{"formula": "Hf7TiO16", "sg": "P1, no. 1", "case": "Al at the Ti position", "xc": "DD-RSH-CAM", "(0/−) CTL above the VBM [eV]": 1.87, "(0/−) CTL below the CBM [eV]": 4.06}
{"formula": "Te2SeO7", "sg": "Pmn21, no. 31", "case": "Mn at the Te position", "xc": "hybrid DFT (HSE06)", "(2−/3−) CTL above the VBM [eV]": 3.91, "(2−/3−) CTL below the CBM [eV]": 0.64}
{"formula": "LiSi2N3", "sg": "Cmc21", "case": "Si on N's site, site 4a at 0 0.23 0.57", "xc": "hybrid DFT (HSE06)", "remark": "further charges may be stable", "(3+/2+) CTL above the VBM [eV]": 0.65, "(3+/2+) CTL below the CBM [eV]": 5.86, "(2+/+) CTL above the VBM [eV]": 1.92, "(2+/+) CTL below the CBM [eV]": 4.58, "(+/0) CTL above the VBM [eV]": 2.02, "(+/0) CTL below the CBM [eV]": 4.49}
{"formula": "SrAl2GeO6", "sg": "C2/c, no. 15", "case": "Ni at the Al position", "xc": "hybrid DFT (HSE06)", "(+/0) CTL above the VBM [eV]": 0.19, "(+/0) CTL below the CBM [eV]": 5.43, "(0/−) CTL above the VBM [eV]": 2.61, "(0/−) CTL below the CBM [eV]": 3.00}
{"formula": "rocksalt MgSe", "case": "native Se interstitial", "xc": "r²SCAN with HSE06 band edges", "(2+/+) CTL above the VBM [eV]": 0.32, "(2+/+) CTL below the CBM [eV]": 2.33, "(+/0) CTL above the VBM [eV]": 0.92, "(+/0) CTL below the CBM [eV]": 1.74}
{"formula": "2H-MoSeS", "sg": "P63mc", "case": "S vacancy", "xc": "hybrid DFT (HSE06)", "(0/−) CTL above the VBM [eV]": 0.96, "(0/−) CTL below the CBM [eV]": 0.40}
{"formula": "K2AgSb3O9", "sg": "Pn-3, no. 201", "case": "Ag vacancy", "xc": "r²SCAN with HSE06 band edges", "remark": "further charges may be stable", "(0/−) CTL above the VBM [eV]": 1.22, "(0/−) CTL below the CBM [eV]": 1.70}
{"formula": "BaIn2Se4", "sg": "Fddd, no. 70", "case": "In-on-Ba antisite defect, position 8a, x/a = 0.12, y/b = 0.12, z/c = 0.12", "xc": "DD-RSH-CAM", "(+/0) CTL above the VBM [eV]": 1.42, "(+/0) CTL below the CBM [eV]": 1.79, "(0/−) CTL above the VBM [eV]": 1.65, "(0/−) CTL below the CBM [eV]": 1.56}
{"formula": "BaSn2O3", "sg": "C2/c", "case": "Co on Sn's site", "xc": "hybrid DFT (HSE06)", "(0/−) CTL above the VBM [eV]": 1.68, "(0/−) CTL below the CBM [eV]": 0.05}
{"formula": "Zn3P2S8", "sg": "P-4n2, no. 118", "case": "S vacancy, on the 8i (0.03, 0.24, 0.37) site", "xc": "hybrid DFT (HSE06)", "remark": "further charges may be stable", "(2+/+) CTL above the VBM [eV]": 0.40, "(2+/+) CTL below the CBM [eV]": 3.06, "(+/0) CTL above the VBM [eV]": 0.63, "(+/0) CTL below the CBM [eV]": 2.82}
{"formula": "YCuTeS", "sg": "P21/c, no. 14", "case": "Zr at the Y position", "xc": "DD-RSH-CAM", "(+/0) CTL above the VBM [eV]": 0.89, "(+/0) CTL below the CBM [eV]": 0.28}
{"formula": "Zn4P6N12S", "sg": "I-43m, no. 217", "case": "H interstitial", "xc": "DD-RSH-CAM", "(+/−) CTL above the VBM [eV]": 4.58, "(+/−) CTL below the CBM [eV]": 2.26}
{"formula": "MgCdTeSe", "sg": "R3m, no. 160", "case": "F at the Se position", "xc": "hybrid DFT (HSE06)", "(+/−) CTL above the VBM [eV]": 1.25, "(+/−) CTL below the CBM [eV]": 0.58}
{"formula": "AgIn2PSe2", "sg": "I-4m2, no. 119", "case": "Sn at the In position", "xc": "r²SCAN+rVV10 with HSE06 band edges", "(+/0) CTL above the VBM [eV]": 0.85, "(+/0) CTL below the CBM [eV]": 0.01}
{"formula": "AgCu2PSe4", "sg": "I-42m, no. 121", "case": "Zn at the Cu position", "xc": "hybrid DFT (HSE06)", "remark": "further charges may be stable", "(+/0) CTL above the VBM [eV]": 1.24, "(+/0) CTL below the CBM [eV]": 0.01}
{"formula": "Ba2LaTaO6", "sg": "C2/m", "case": "K on Ba's site", "xc": "hybrid DFT (HSE06)", "(+/−) CTL above the VBM [eV]": 0.93, "(+/−) CTL below the CBM [eV]": 4.17}
{"formula": "Ti33.33O66.67 glass (at.%)", "case": "Hf at the Ti position, ⟨…⟩ over sites", "xc": "hybrid DFT (HSE06)", "remark": "this method failed its lab check; a learned potential made the glass", "(+/0) CTL above the VBM [eV]": 0.81, "(+/0) CTL below the CBM [eV]": 3.43}
{"formula": "zinc-blende GaSb", "sg": "F-43m", "case": "interstitial Ga", "xc": "hybrid DFT (HSE06)", "(+/0) CTL above the VBM [eV]": 0.87, "(+/0) CTL below the CBM [eV]": 0.00}